First-principles data

- PoSe₂ [P3̄m1], temperature: 600, bands: hse06, carriers: holes, doping: 19: strained cells' stresses (r2SCAN+rVV10) longitudinal modulus M passed to AMSET 53 GPa
- CdAs₂ (cadmium diarsenide) [I4₁22], temperature: 900, bands: hse06, carriers: electrons, doping: 19: strained cells' stresses (r2SCAN+rVV10) longitudinal modulus M passed to AMSET 77 GPa